Crystal  Space group  System  Method  Remark  Result
a-Si₀.₂₈₉B₀.₃₅₅N₀.₃₅₅:H (24 at.% H, mass density 2.616 g cm⁻³)  -  -  r2SCAN+rVV10  a learned potential made the glass; the glass is under strong stress  dielectric constant (electronic part) 6.34; ε_s 10.6
orthorhombic NdScTe₃  Cmcm  -  HSE06  4f levels left out  theoretical E_g 0.27 eV
tetragonal La₂Pd₄Al₃Ge  P4̄m2  -  r²SCAN  -  imaginary dielectric function ε_2 (interband only) at 0.5 eV 89; imaginary dielectric function ε_2 (interband only) at 0.75 eV 60; imaginary dielectric function ε_2 (interband only) at 1 eV 36; imaginary dielectric function ε_2 (interband only) at 1.25 eV 26; imaginary dielectric function ε_2 (interband only) at 1.5 eV 19; imaginary dielectric function ε_2 (interband only) at 2 eV 13
hexagonal YAuAl  P6̄2m  -  r²SCAN  -  imaginary dielectric function ε_2 (interband only) at 3 eV 16; imaginary dielectric function ε_2 (interband only) at 5 eV 7.8
orthorhombic NiCuSn₂  Pmma  Vac_Cu× defect, 32-atom cell  r2SCAN+rVV10  -  density of states N(E) averaged over approximately E_F ± 0.4 eV 0.468 states/eV per atom
monoclinic KSn(C₂O₄)F  P2₁/c  -  r2SCAN+rVV10  -  EFG V_zz (F) 8.10 ×10²¹ V/m²; asymmetry parameter of the electric field gradient at F 0.32
Li2AgTaSe2S2  Fmm2  -  r2SCAN0  -  theoretical E_g 3.20 eV
P-3m1 Ag2F(01-11) on Cmce Ba2PdF6(100)  -  -  r2SCAN+rVV10  this method failed a lab check: work of separation  interface separation energy 0.942 J/m^2
triclinic Ag₄Br₂Cl₅  P1̄  -  r2SCAN+rVV10  -  average Bader volume of Ag 18.8 Å³; average Bader volume of Br 30.4 Å³; average Bader volume of Cl 27.4 Å³
orthorhombic Sr₄HfTi₃O₁₂  Cmmm  -  r²SCAN  has imaginary modes  most imaginary phonon frequency -179 1/cm; high-frequency edge of the phonon DOS 944 1/cm
monoclinic Er₃NiSi₃  C2/m  -  r²SCAN  -  imaginary dielectric function ε_2 (interband only) at 0.5 eV 46; imaginary dielectric function ε_2 (interband only) at 0.75 eV 47; imaginary dielectric function ε_2 (interband only) at 1 eV 27; imaginary dielectric function ε_2 (interband only) at 1.25 eV 16; imaginary dielectric function ε_2 (interband only) at 1.5 eV 14; imaginary dielectric function ε_2 (interband only) at 2 eV 13
C15H20O4  P21  -  r2SCAN+rVV10  -  distance to the convex hull 131 meV atom⁻¹; cohesive energy (E_coh) 4.75 eV/atom; crystallographic density D_x 1.33 g/cc